First-principles data

BiGe16Te15 (space group #166) was studied in r2SCAN+rVV10, where its unit-cell volume (hexagonal axes, 192 atoms) equals 5530 Å³.